crystal  space group  functional  result
PtPd₃Si₄  Cmc2₁  r2SCAN  unit cell volume (Z = 4) 475.5 Å³
Na₂Y₈Au₉  I4/mmm  r2SCAN+rVV10  unit cell volume 881.2 Å³; number of atoms in the cell 38
perovskite KCuF₃  I4/mcm  rev-vdW-DF2  unit cell volume (20 atoms) 268.8 Å³; volume per atom 13.44 Å³
LiMn2B7  Pm  r2SCAN  unit cell volume 75.50 Å³; number of formula units Z 1; volume per atom 7.550 Å³
rutile HfO₂  -  LAK  unit cell volume 75.71 Å³; number of formula units Z 2
Ca₂YN₂  R3m  r2SCAN  unit cell volume (hexagonal axes) 1199 Å³; number of formula units Z 12; volume per atom 19.99 Å³
BaPt₂Zn₄  I4/mmm  vdW-DF-cx  unit cell volume (14 atoms) 241.8 Å³; volume per atom 17.27 Å³
NbWHSe₄  P-6m2  optB86b-vdW  unit cell volume 131.2 Å³; number of formula units Z 1; volume per atom 18.75 Å³